{"formula": "intermetallic TiWPtAl₃", "sg": "Amm2", "case": "under uniaxial strain of -3% in the [010] direction, other dimensions fixed", "xc": "DFT (PBEsol)", "wavenumber of the lowest-lying optical phonon at the Brillouin zone centre (negative if imaginary) [1/cm]": 116.0}